- Hf5Ir2Cu3AlSn4 in Imm2, orthorhombic, V_Cu⁰ defect, Cu-rich regime: r²SCAN defect formation energy 1.49 eV